DFT results

| Formula | Space group | Functional | Net magnetic moment [μB/formula unit] |
|---|---|---|---|
| LiMg2Au | P6_3/mmc, #194 | DFT (r2SCAN) | 0.00 |
| Lu4IrAu3 | Im-3m, #229 | DFT (r2SCAN) | 0.00 |